Simulation summary

A-La2O3, under +1.5% shear between [1-100] and [0001] | DFT-r2SCAN | theoretical band gap 4.2 eV; vs observed: unstrained La2O3 (P-3m1): band gap = 6.0 eV (approximate)
Pd4Pt3P2 [P-1, no. 2] | DFT-r2SCAN | states at the Fermi level per eV per atom of its element (Pd 4d) 0.35 | states at the Fermi level per eV per atom of its element (Pt 5d) 0.43 | states at the Fermi level per eV per atom of its element (P 3p) 0.39
Cu2ZnSiS4 [Pc], electrons | r²SCAN+SOC | highest power factor over relaxation time (with a coefficient of at least 100 microvolt per K, 300 K) 2.3 ×10¹⁰ W/(m K² s)
Ruddlesden-Popper Ba2ZrO4, under 3 GPa | DFT-r2SCAN | lowest optical phonon at the zone centre (negative if imaginary) 89.29 cm⁻¹ | mean electronic relative permittivity 4.177 | long-wavelength refractive index (mean over directions) 2.044 | birefringence (extraordinary less ordinary index) 0.036